Q: What does HSE06 give for RbAgCeF<sub>6</sub> in P312?
A: The computed band gap is 3.03 eV.

Q: What does MACE-MPA-0 (machine-learned potential) give for Mg2Fe10As3P in C2 (remark: doubtful: it relaxed to a cell whose proportions differ from the given one's by over 8%)?
A: The shear modulus (Hill average) is 39.71 GPa, the Young's modulus (Hill average) is 105.2 GPa, the Poisson's ratio (Hill average) is 0.325, the longitudinal speed of sound in a polycrystal is 4.761 km/s, the transverse speed of sound in a polycrystal is 2.424 km/s and the elastic Debye temperature is 341.8 K.

Q: What does r2SCAN+U+rVV10 give for RbCoMoCl<sub>6</sub> in C2?
A: The volume is 28.3 Å³ per atom.

Task: estimate the r2SCAN result for NbNiGe in F-43m (with the lattice vectors of NbNiSn).
Answer: density of states within about 0.2 eV of the Fermi level 1.092 states/eV per atom, mean Fermi velocity 2.611 10⁵ m/s, largest spin moment on one atom 0.000 μB, Drude plasma energy (mean over directions) 3.648 eV and resistivity times mean free path, ρλ (mean over directions) 10.80 10⁻¹⁶ Ω m²

Task: estimate the r2SCAN result for CaPt<sub>2</sub>Al<sub>3</sub> in C2/m.
Answer: states at the Fermi level 0.34 per eV per atom

Q: What does r2SCAN+rVV10 give for SrBi<sub>3</sub> in Immm?
A: The mean Bader basin volume (Sr) is 20.5 Å³ and the mean Bader basin volume (Bi) is 36.2 Å³.

Task: estimate the r2SCAN+rVV10 with HSE06 band edges result for O on P's site in zinc-blende InP in F-43m.
Answer: emission width at 300 K (hole capture at charge 0) 0.24 eV

Task: estimate the r2SCAN+U result for VOF in Pmn2<sub>1</sub>.
Answer: energy above hull 8 meV/atom and density 4.33 g/cm³
In experiments on VOF (rutile, P42/mnm), the density is 4.41 g/cm³ (X-ray density, X-ray cell).

Task: estimate the r2SCAN+rVV10 result for Rb<sub>4</sub>MnS<sub>4</sub> in P4<sub>2</sub>/nmc.
Answer: quadrupole coupling size (Mn) 50.1 MHz, highest NQR line (Mn) 13.8 MHz, field gradient Vzz (S) 10.7 ×10²¹ V/m², field gradient's asymmetry (S) 0.49, quadrupole coupling size (S) 18.0 MHz and highest NQR line (S) 9.38 MHz

Q: What does r2SCAN give for Ti<sub>4</sub>MoIr<sub>3</sub> in Fmmm?
A: The volume is 15.0 Å³ per atom.

Task: estimate the PBEsol+U result for TlCrOsO<sub>6</sub> in P312.
Answer: largest spin moment on one atom 2.687 μB

Q: What does PBEsol give for CrB-type VB (remark: without LO-TO splitting)?
A: The top optical phonon is 798 cm⁻¹.

Task: estimate the r2SCAN result for V<sub>2</sub>Be<sub>3</sub>Si in P6<sub>3</sub>/mmc.
Answer: density 4.30 g/cm³, energy above competing phases -113 meV/atom, cohesive energy 4.70 eV/atom and states at Fermi level 0.23 per eV per atom

Q: What does r2SCAN give for ScPt<sub>2</sub>In<sub>7</sub> in I4/mmm?
A: The width of hyperbolic range is 0.00 eV and the mean interband ε2 from 800 to 2500 nm is 52.

Q: What does MACE-MPA-0 (machine-learned potential) give for La<sub>4</sub>SnSe<sub>3</sub> in I4/mmm (+1.6% [100] uniaxial strain, lateral dimensions fixed) (remark: without LO-TO splitting)?
A: The top optical phonon is 157 cm⁻¹.

Task: estimate the r2SCAN result for BaCu<sub>4</sub>Ga<sub>2</sub> in I4/mcm.
Answer: energy of formation -0.17 eV per atom